Calculated properties

Ti4NiGaN2 (P-6m2), -1.5% uniaxial strain along [1-100], other dimensions held by PBEsol+DMFT => Sommerfeld coefficient γ 16.400 mJ/(mol K²)
B2 ZrCo (Pm-3m), (110) surface, 13.3 Å film by PBEsol+DMFT (remark: not the ground state) => Sommerfeld coefficient γ 9.596 mJ/(mol K²)
Co2NiAl3 (P4/mmm) by PBEsol+DMFT => Sommerfeld coefficient γ 12.162 mJ/(mol K²)
intermetallic Ti3HfCu2 (P4/mmm) by PBEsol+DMFT => Sommerfeld coefficient γ 35.196 mJ/(mol K²)
SrCoNiP2 (I-4m2), (100) surface, 3.8 Å film by PBEsol+DMFT => Sommerfeld coefficient γ 16.900 mJ/(mol K²)
Rh3Pt (P63/mmc) by PBEsol+DMFT => Sommerfeld coefficient γ 22.360 mJ/(mol K²)
CrTiCoSi (chromium titanium cobalt silicide) (F-43m), using the CrMnCoSi cell parameters by PBEsol+DMFT => Sommerfeld coefficient γ 31.048 mJ/(mol K²)
titanium monoselenide (TiSe) (P63/mmc), -0.5% [0001] uniaxial strain by PBEsol+DMFT => Sommerfeld coefficient γ 3.994 mJ/(mol K²)
ZrPtNiZn (I-4m2) by PBEsol+DMFT => Sommerfeld coefficient γ 7.144 mJ/(mol K²)
intermetallic CuNiAl3 (Cmcm) by PBEsol+DMFT => Sommerfeld coefficient γ 5.320 mJ/(mol K²)
intermetallic RhCo2Ni(11-20) surface (P3m1), 3.8 Å slab by PBEsol+DMFT => Sommerfeld coefficient γ 116.00 mJ/(mol K²)
intermetallic Pt4NiCu4 (I4/mmm) by PBEsol+DMFT => Sommerfeld coefficient γ 17.955 mJ/(mol K²)
intermetallic RhNiZn2 (Fm-3m) by PBEsol+DMFT => Sommerfeld coefficient γ 4.624 mJ/(mol K²)
intermetallic Ru2CoAl3 (P4/mmm) by PBEsol+DMFT => Sommerfeld coefficient γ 11.454 mJ/(mol K²)
intermetallic TiNbWAg (Pmmm) by PBEsol+DMFT => Sommerfeld coefficient γ 9.272 mJ/(mol K²)
Zr8Cu2GaPd (P422) by PBEsol+DMFT => Sommerfeld coefficient γ 40.21 mJ/(mol K²)